Simulation summary

r2SCAN predicts that Rh3P2 (space group P-4m2, #115) has a plasma energy ħω_p of 3.71 eV, a Fermi velocity vF (rms) of 4.07 ×10⁵ m/s, a ρλ of 15.4 ×10⁻¹⁶ Ω m², a plasma frequency along the direction where it is lowest of 3.48 eV, a maximum plasma frequency of 4.14 eV and a ρ × λ (best axis) of 13.5 ×10⁻¹⁶ Ω m².

r2SCAN+rVV10 gives AuBiSb (space group C2) a plasma energy ħω_p of 4.98 eV, a Fermi velocity vF (rms) of 9.28 ×10⁵ m/s, a ρλ of 19.3 ×10⁻¹⁶ Ω m², a plasma frequency along the direction where it is lowest of 2.00 eV, a maximum plasma frequency of 6.15 eV and a ρ × λ (best axis) of 13.0 ×10⁻¹⁶ Ω m².

r2SCAN predicts that Ag3La4O4S4 (space group I-42m, #121) has a plasma energy ħω_p of 1.35 eV, a Fermi velocity vF (rms) of 1.88 ×10⁵ m/s, a ρλ of 52.8 ×10⁻¹⁶ Ω m², a plasma frequency along the direction where it is lowest of 0.68 eV, a maximum plasma frequency of 1.58 eV and a ρ × λ (best axis) of 38.7 ×10⁻¹⁶ Ω m².

r2SCAN+rVV10 predicts that Bi6IrRh (space group P-1, #2) has a plasma energy ħω_p of 3.09 eV, a Fermi velocity vF (rms) of 4.53 ×10⁵ m/s, a ρλ of 25.2 ×10⁻¹⁶ Ω m², a plasma frequency along the direction where it is lowest of 2.68 eV, a maximum plasma frequency of 3.63 eV and a ρ × λ (best axis) of 19.3 ×10⁻¹⁶ Ω m².

r2SCAN predicts that Mn2O2Se (space group I4/mmm) has a plasma energy ħω_p of 6.01 eV, a Fermi velocity vF (rms) of 9.07 ×10⁵ m/s, a ρλ of 13.4 ×10⁻¹⁶ Ω m², a plasma frequency along the direction where it is lowest of 0.34 eV, a maximum plasma frequency of 7.35 eV and a ρ × λ (best axis) of 8.96 ×10⁻¹⁶ Ω m².

r2SCAN predicts that Ni8LaSrB2 (space group P6/mmm, #191) has a plasma energy ħω_p of 3.04 eV, a Fermi velocity vF (rms) of 3.78 ×10⁵ m/s, a ρλ of 20.9 ×10⁻¹⁶ Ω m², a plasma frequency along the direction where it is lowest of 2.08 eV, a maximum plasma frequency of 4.36 eV and a ρ × λ (best axis) of 10.3 ×10⁻¹⁶ Ω m².

r2SCAN predicts that PdRhZr4 (space group P4/mcc, #124) has a plasma energy ħω_p of 2.70 eV, a Fermi velocity vF (rms) of 2.14 ×10⁵ m/s, a ρλ of 16.4 ×10⁻¹⁶ Ω m², a plasma frequency along the direction where it is lowest of 2.59 eV, a maximum plasma frequency of 2.89 eV and a ρ × λ (best axis) of 14.7 ×10⁻¹⁶ Ω m².

r2SCAN gives Fe3Ni (space group Immm) a plasma energy ħω_p of 6.65 eV, a Fermi velocity vF (rms) of 4.99 ×10⁵ m/s, a ρλ of 7.64 ×10⁻¹⁶ Ω m², a plasma frequency along the direction where it is lowest of 6.45 eV, a maximum plasma frequency of 6.90 eV and a ρ × λ (best axis) of 5.99 ×10⁻¹⁶ Ω m².

r2SCAN gives Co8NiS8 (space group Fm-3m, #225) a plasma energy ħω_p of 2.27 eV, a Fermi velocity vF (rms) of 2.63 ×10⁵ m/s and a ρλ of 25.9 ×10⁻¹⁶ Ω m².

r2SCAN+rVV10 gives BiYbSr2Na3As2 (space group Amm2, #38) a plasma energy ħω_p of 0.43 eV, a Fermi velocity vF (rms) of 1.87 ×10⁵ m/s, a ρλ of 930 ×10⁻¹⁶ Ω m², a plasma frequency along the direction where it is lowest of 0.31 eV, a maximum plasma frequency of 0.60 eV and a ρ × λ (best axis) of 522 ×10⁻¹⁶ Ω m².

r2SCAN gives LaCe2Ge (space group P21/m) a plasma energy ħω_p of 1.14 eV, a Fermi velocity vF (rms) of 1.07 ×10⁵ m/s, a ρλ of 44.7 ×10⁻¹⁶ Ω m², a plasma frequency along the direction where it is lowest of 0.81 eV, a maximum plasma frequency of 1.41 eV and a ρ × λ (best axis) of 30.4 ×10⁻¹⁶ Ω m².

r2SCAN predicts that Rh2YSi4 (space group Pnma, #62) has a plasma energy ħω_p of 3.34 eV, a Fermi velocity vF (rms) of 6.24 ×10⁵ m/s, a ρλ of 28.0 ×10⁻¹⁶ Ω m², a plasma frequency along the direction where it is lowest of 1.75 eV, a maximum plasma frequency of 5.07 eV and a ρ × λ (best axis) of 12.5 ×10⁻¹⁶ Ω m².

r2SCAN gives YMg4Cu (space group Cmmm) a plasma energy ħω_p of 3.54 eV, a Fermi velocity vF (rms) of 4.79 ×10⁵ m/s, a ρλ of 20.5 ×10⁻¹⁶ Ω m², a plasma frequency along the direction where it is lowest of 2.61 eV, a maximum plasma frequency of 4.62 eV and a ρ × λ (best axis) of 13.1 ×10⁻¹⁶ Ω m².

r2SCAN predicts that AlYGe (space group I4/mmm, #139) has a plasma energy ħω_p of 4.25 eV, a Fermi velocity vF (rms) of 5.79 ×10⁵ m/s, a ρλ of 16.8 ×10⁻¹⁶ Ω m², a plasma frequency along the direction where it is lowest of 4.24 eV, a maximum plasma frequency of 4.25 eV and a ρ × λ (best axis) of 15.9 ×10⁻¹⁶ Ω m².

r2SCAN gives Sc4Sb2AsSe (space group P2/m, #10) a plasma energy ħω_p of 3.55 eV, a Fermi velocity vF (rms) of 6.25 ×10⁵ m/s, a ρλ of 24.5 ×10⁻¹⁶ Ω m², a plasma frequency along the direction where it is lowest of 3.43 eV, a maximum plasma frequency of 3.64 eV and a ρ × λ (best axis) of 23.6 ×10⁻¹⁶ Ω m².

r2SCAN predicts that Bi2PtPd4 (space group C2/m, #12) has a plasma energy ħω_p of 3.55 eV, a Fermi velocity vF (rms) of 4.77 ×10⁵ m/s, a ρλ of 20.2 ×10⁻¹⁶ Ω m², a plasma frequency along the direction where it is lowest of 2.86 eV, a maximum plasma frequency of 4.27 eV and a ρ × λ (best axis) of 14.9 ×10⁻¹⁶ Ω m².